DFT results

Formula & Symmetry & System & Functional & Remark & Result \\
\hline
zinc-blende ZnSe & - & indium-aluminum pair (In_{Zn}–Al_{Zn}) & r2SCAN & - & E(0/+2) - E_VBM 1.78 eV \\
cubic AlSb & - & antimony vacancy (V_{Sb}) & DD-RSH-CAM & further charges may be stable & E(−3/−1) - E_VBM 1.23 eV; E_CBM - E(−3/−1) 0.57 eV \\
monoclinic PdGeS3 & C2/m, #12 & palladium on the germanium site (Pd_{Ge}) & r2SCAN+rVV10 with HSE06 band edges & - & E(0/+1) - E_VBM 0.45 eV; E_CBM - E(0/+1) 1.78 eV; E(−1/0) - E_VBM 1.13 eV; E_CBM - E(−1/0) 1.09 eV; E(−2/−1) - E_VBM 1.94 eV; E_CBM - E(−2/−1) 0.29 eV \\
wurtzite AlN & - & zirconium substitutional on aluminum (Zr_{Al}) & HSE06 & - & E(0/+1) - E_VBM 4.59 eV; E_CBM - E(0/+1) 1.01 eV; E(−1/0) - E_VBM 5.25 eV; E_CBM - E(−1/0) 0.35 eV \\
gamma-Y2Si2O7 & - & phosphorus substitutional on silicon (P_{Si}) & HSE06 & - & E(−1/+1) - E_VBM 5.28 eV; E_CBM - E(−1/+1) 1.45 eV; E(−3/−1) - E_VBM 6.44 eV; E_CBM - E(−3/−1) 0.29 eV \\
monoclinic BiCdS2Br & C2/m, #12 & sulfur vacancy (V_{S}), 4i position, fractional coordinates 0.36, 0, 0.95 & HSE06 & further charges may be stable & E(0/+2) - E_VBM 1.63 eV; E_CBM - E(0/+2) 0.95 eV \\
wurtzite GaN & P6_3mc, #186 & interstitial fluorine atom (F_{i}) & r2SCAN with HSE06 band edges & - & E(−1/+1) - E_VBM 0.57 eV; E_CBM - E(−1/+1) 2.62 eV \\
grossular (Ca3Al2Si3O12) & - & oxygen vacancy (V_{O}) & r2SCAN with HSE06 band edges & - & E(+1/+2) - E_VBM 3.32 eV; E_CBM - E(+1/+2) 3.74 eV; E(0/+1) - E_VBM 3.58 eV; E_CBM - E(0/+1) 3.49 eV; E(−1/0) - E_VBM 6.80 eV; E_CBM - E(−1/0) 0.26 eV \\
HfO2 & Pca21 & interstitial Ru & r2SCAN with HSE06 band edges & further charges may be stable & E(+3/+4) - E_VBM 0.96 eV; E_CBM - E(+3/+4) 5.13 eV; E(−2/0) - E_VBM 4.68 eV; E_CBM - E(−2/0) 1.40 eV \\
CsYCdSe3 & Cmcm & F on Se's site, site 8f at 0 0.38 0.54 & HSE06 & further charges may be stable & E(−1/+1) - E_VBM 2.14 eV; E_CBM - E(−1/+1) 1.00 eV \\
Si42.86N57.14 glass & - & phosphorus substitutional on nitrogen (P_{N}), site-to-site average & HSE06 & this method failed its lab check in oxides; a learned potential made the glass & E(0/+1) - E_VBM 1.09 eV; E_CBM - E(0/+1) 3.12 eV \\